Computed values

Au-Pb-Bi compound AuPbBi (space group F-43m, cubic) by HSE06 → bulk modulus 63 GPa
CsRbCu2F6 (cesium rubidium copper fluoride) (space group I422, tetragonal) by rVV10 (remark: doubtful: it includes the strain energy of another functional's geometry) → formation energy -2.2 eV per atom
Al2NP (space group P-4m2, tetragonal) by PBEsol (remark: without LO-TO splitting) → highest zone-center phonon frequency 530 cm⁻¹
MnNiAs2 (manganese nickel arsenide) (space group Pmn21, orthorhombic) by r²SCAN → largest spin moment within a sphere 3.39 μB, best other order less best altermagnet -53 meV per magnetic atom
Ba0.625Sr0.375Cu2O2 (space group I41/amd, tetragonal), configurationally random alloy by r²SCAN → volume 16 Å³ per atom
LiNaNb2O6 (lithium sodium niobium oxide) (space group Pmm2, orthorhombic) by HISS → calculated smallest direct gap 4.090 eV
SnSiGeO6 (space group P1, triclinic), ε_biax = +1.6% in the (010) plane by HSE06@PBE → calculated smallest direct gap 4.979 eV
Ag2CuBr6 (silver copper bromide) (space group P21/c, monoclinic) by r2SCAN+U+rVV10 → largest spin moment within a sphere 0.47 μB, best other order less best altermagnet -2.1 meV per magnetic atom
TlAgTiTe3 (thallium silver titanium telluride) (space group P21/m, monoclinic) by r2SCAN+rVV10 → volume 28 Å³ per atom
Heusler NbCo2Al (space group Fm-3m), at 8 GPa by PBEsol+DMFT → calculated band gap 0.0 eV
hexagonal BaVSe3 (10-11) surface, top layer a half-occupied layer of Se, then BaSe by r²SCAN → work function 4.8 eV
CuSc0.733Ga0.267O2 (space group R-3m, rhombohedral), configurationally random alloy by HSE06 → calculated band gap 3.4 eV
Sr2AgMoO6 (space group P21/c) by r²SCAN → electron density of states mass 1.9 m_e, effective density of conduction states at 300 K 6.5e+19 per cm³, distance to the next conduction band of its spin 0.00 eV, hole mass 2.1 m_e, hole density of states mass 5.2 m_e, effective density of valence states at 300 K 3e+20 per cm³
Ga7AlAs8 (gallium aluminum arsenide) (space group F-43m, cubic) by GW (G₀W₀@r2SCAN) → calculated band gap 1.6 eV
NdUBr6 (space group Amm2) by r2SCAN+rVV10 (remark: 4f levels left out) → energy above hull 0.0 meV/atom, density 5.99 g/cm³, net moment without 4f moments 3 μB per formula unit
HgZn2Te3 (mercury zinc telluride) (space group Cc, monoclinic), native Zn interstitial (Zn_i), under the most favorable growth conditions for the defect by r2SCAN+rVV10 with HSE06 band edges (remark: further charges may be stable) → formation energy with Fermi level at valence band top (charge +2) 0.58 eV
RhSbS (space group P213, cubic) by r²SCAN → highest mode slope 3.1 cm-1/GPa, highest mode Gruneisen parameter 1.16, least Gruneisen parameter of modes from 50 cm-1 0.7, bulk modulus 131 GPa
Ni-Cu-In-Sn compound Ni2Cu2InSn (space group I4mm, tetragonal) by HSE06 → density of states within about 0.2 eV of the Fermi level 0.307 states/eV per atom
La-Mg-Co compound La6MgCo3 (space group Cmc21, orthorhombic) by r²SCAN → nearest neighbours (La–Co) 2.35 Å, nearest neighbours (Mg–Co) 2.76 Å
Sn3SiGe (space group R3m, rhombohedral) by vdW-DF2 (remark: doubtful: it includes the strain energy of another functional's geometry) → energy of mixing from Sn3Ge2 and Sn3Si2 in the R3m structure 6.578 meV/atom
TaS4 (tantalum sulfide) (space group C2/c, monoclinic), T = 600 K by r2SCAN+rVV10 → median speed (heat carriers along the worst direction) 1.0 km/s, median lifetime (heat carriers along the worst direction) 11 ps
V-Ir-Pt-Zn compound VIrPtZn (space group P4mm, tetragonal) by r²SCAN → states at the Fermi level per eV per atom of its element (V 3d) 0.74, states at the Fermi level per eV per atom of its element (Ir 5d) 0.26, states at the Fermi level per eV per atom of its element (Pt 5d) 0.25, states at the Fermi level per eV per atom of its element (Zn 3d) 0.009
bixbyite indium(III) oxide, complex of a N atom occupying an O lattice site and a Ge atom occupying an In lattice site (N_O–Ge_In) by r²SCAN → lowest energy found relative to the nearest pair (charge 0, 4.01 Å apart) 0.30 eV, lowest energy found relative to the nearest pair (charge 0, 4.11 Å apart) 0.16 eV, lowest energy found relative to the nearest pair (charge 0, 4.55 Å apart) 0.23 eV
TiSi5O12 (space group C2, monoclinic), interstitial H (H_i) by derived from the study of a defect (r2SCAN, against HSE06's band edges), and from the study of self-trapping (r2SCAN, with the carrier's self-interaction removed) → cost of replacing a hole by a proton -1.75 eV
SrScSi4 (strontium scandium silicide) (space group Pbam, orthorhombic) by r²SCAN → interband ε2 (0.5 eV) 113, interband ε2 (0.75 eV) 63, interband ε2 (1 eV) 43, interband ε2 (1.25 eV) 27, interband ε2 (1.5 eV) 21, interband ε2 (2 eV) 14
CuIn5S8 (copper indium sulfide) (space group F-43m, cubic) by r²SCAN → volume 22 Å³ per atom
Rb2Te2 (rubidium telluride) (space group Pbam, orthorhombic) by r2SCAN and r2SCAN+rVV10 → static dielectric constant 9
EuLuSi4N7 (space group P63mc) by r²SCAN → electron density of states mass 0.48 m_e, effective density of conduction states at 300 K 8.4e+18 per cm³, distance to the next conduction band of its spin 0.00 eV, distance to the conduction bottom of the other spin 0.25 eV, hole mass 15 m_e, hole density of states mass 11 m_e
SrMg5Ga2 (space group Immm) by r²SCAN → field gradient Vzz (Sr) 4.76 ×10²¹ V/m², field gradient's asymmetry (Sr) 0.22, quadrupole coupling size (Sr) 35.1 MHz, highest NQR line (Sr) 5.83 MHz, field gradient Vzz (Ga) 1.54 ×10²¹ V/m², field gradient's asymmetry (Ga) 0.13
LiAuSi2 (lithium gold silicide) (space group P-6m2, hexagonal) by SOGGA (remark: doubtful) → lowest optical phonon at the zone centre (negative if imaginary) 79.93 cm⁻¹
Pt-Pd-Al compound Pt2PdAl (space group Fmmm, orthorhombic) by r²SCAN → colour CIELAB (L*) 84, colour CIELAB (a*) -4, colour CIELAB (b*) 5, colour CIELAB (C*) 6
TiSn4O10 (titanium tin oxide) (space group P-1, triclinic), conduction electrons by r2SCAN + spin-orbit coupling → Seebeck coefficient at 300 K (doping 1e+18 per cm³) -591 μV/K, Seebeck coefficient at 300 K (doping 1e+19 per cm³) -394 μV/K, Seebeck coefficient at 300 K (doping 1e+20 per cm³) -205 μV/K, Seebeck coefficient at 300 K (doping 1e+21 per cm³) -59 μV/K